First-principles data

[r2SCAN meta-GGA] Sc4SnBiN2 (P-6m2): plasma frequency = 4.35 eV, rms Fermi velocity = 4.96 ×10⁵ m/s, resistivity times mean free path = 14.5 ×10⁻¹⁶ Ω m², lowest plasma frequency = 1.86 eV, highest plasma frequency = 5.16 eV, resistivity times mean free path along best axis = 10.6 ×10⁻¹⁶ Ω m²
[r2SCAN meta-GGA] VCoNi (Cmcm): states at the Fermi level = 0.45 per eV per atom